Simulation summary

DFT-PBEsol gives tetragonal LiLuH₄ (I4₁/a) a cell volume (Z = 4) of 235.0 Å³.

EAM (force field) predicts that rhombohedral AlAg (R3̄m) (remark: doubtful: it relaxed to a cell whose proportions differ from the given one's by over 8%) has a cell volume (hexagonal axes) of 99.87 Å³, a number of atoms in the cell of 6 and a volume per atom of 16.64 Å³.

DFT-PBEsol gives monoclinic Ca₂Bi₂Te₃SeBr₂ (Cm) a cell volume (20 atoms) of 674.5 Å³.

DFT-PBEsol predicts that rhombohedral YAlO₃ (R3̄c) has a cell volume (hexagonal axes, 30 atoms) of 301.4 Å³.

OFR2 gives tetragonal InGa₂ (I4/mmm) a cell volume (Z = 2) of 122.4 Å³ and a volume per atom of 20.39 Å³.

r2SCAN+rVV10 gives trigonal Rb₄SnSbI₃ (P3m1) a cell volume (Z = 1) of 392.5 Å³.

DFT-r2SCAN predicts that rhombohedral AgBiTe₂ (R3̄m) has a cell volume (hexagonal axes, Z = 3) of 356.5 Å³.

DFT-r2SCAN gives trigonal BaCaPuO₆ (P3̄1c) a cell volume of 315.4 Å³, a number of atoms in the cell of 18 and a volume per atom of 17.52 Å³.

DFT-HSE06 gives Y4Ga2O9 (P21/c) a cell volume (60 atoms) of 838.8 Å³.

DFT-r2SCAN gives hexagonal Sc₂Ni₉Ir (P6̄m2) a cell volume of 155.5 Å³, a number of formula units Z of 1 and a volume per atom of 12.96 Å³.

DFT (LDA) gives hexagonal SiSn (P6̄m2) a cell volume of 103.2 Å³ and a number of formula units Z of 2.

DFT-r2SCAN predicts that monoclinic SrCaSn (P2₁/m) has a cell volume of 634.0 Å³, a number of atoms in the cell of 18 and a volume per atom of 35.22 Å³.

DFT-PBEsol predicts that Be2Cd3Se5 (R3m) has a cell volume (hexagonal axes) of 702.1 Å³ and a number of formula units Z of 3.

r2SCAN+U gives monoclinic BaNiSi₂O₆ (C2/c) a cell volume of 488.0 Å³ and a number of formula units Z of 4.

r2SCAN+rVV10 gives monoclinic CsAgCl₄ (C2/c) a cell volume of 701.3 Å³ and a number of atoms in the cell of 24.

DFT-r2SCAN gives trigonal U₂N₂Se (P3̄m1) a cell volume (5 atoms) of 89.55 Å³ and a volume per atom of 17.91 Å³.